DFT results

rhombohedral Y-Mn-Cd compound YMn2Cd [R3m]
functional: PBEsol
remark: doubtful
conventional cell volume (hexagonal axes): 224.5 Å³
number of atoms in the cell: 12

HgZr(AsO4)2 [C2/m]
functional: r2SCAN
unit-cell volume (24 atoms): 380.2 Å³